r2SCAN meta-GGA run on ScNiAl4 (Cmcm) finished: electronic density of states at the Fermi level N(EF) = 0.32 per eV per atom
r2SCAN meta-GGA run on Ni-Pt-Cu compound NiPtCu (P4/nmm, No. 129) finished: electronic density of states at the Fermi level N(EF) = 0.55 per eV per atom
r2SCAN meta-GGA run on Sc4Ir5Zn (P4/mmm) finished: electronic density of states at the Fermi level N(EF) = 0.22 per eV per atom
r2SCAN meta-GGA run on hafnium zirconium nickel phosphide (HfZr₂Ni₄P₄) (Pm, No. 6) finished: electronic density of states at the Fermi level N(EF) = 0.22 per eV per atom
r2SCAN meta-GGA run on Mn-Fe-Zn compound MnFeZn₆ (P4/mmm, No. 123) finished: electronic density of states at the Fermi level N(EF) = 0.35 per eV per atom
r2SCAN+rVV10 run on tantalum palladium telluride (Ta₂PdTe₅) (Cmcm, No. 63) finished: electronic density of states at the Fermi level N(EF) = 0.13 per eV per atom
r2SCAN+rVV10 run on Rb4CaCe3S8 (R-3m) finished: electronic density of states at the Fermi level N(EF) = 0.88 per eV per atom
r2SCAN meta-GGA run on Hf₂CAs (R3m, No. 160) finished: electronic density of states at the Fermi level N(EF) = 0.46 per eV per atom